When beta-stannous sulfide (Cmcm, #63) is calculated with r2SCAN+rVV10, the percent change of axes for 1 percent of volume (a) is 0.19, the percent change of axes for 1 percent of volume (b) is 0.59 and the percent change of axes for 1 percent of volume (c) is 0.23.

When BaZnBi2 (I4/mmm, #139) is calculated with r2SCAN+rVV10, the percent change of axes for 1 percent of volume (a) is 0.21 and the percent change of axes for 1 percent of volume (c) is 0.58.

When orthorhombic gallium sesquiselenide is calculated with r2SCAN+rVV10, the percent change of axes for 1 percent of volume (a) is 0.25, the percent change of axes for 1 percent of volume (b) is 0.30 and the percent change of axes for 1 percent of volume (c) is 0.45.

When TiVO3 (R-3) is calculated with r2SCAN+U, the percent change of axes for 1 percent of volume (a) is 0.28 and the percent change of axes for 1 percent of volume (c) is 0.45.

When Ce2N2Se (P-3m1, #164) is calculated with r2SCAN, the percent change of axes for 1 percent of volume (a) is 0.33 and the percent change of axes for 1 percent of volume (c) is 0.35.

We ran r2SCAN on Ba4ZrTi3O12 (I4mm, #107) and found that its percent change of axes for 1 percent of volume (a) is 0.24 and its percent change of axes for 1 percent of volume (c) is 0.52.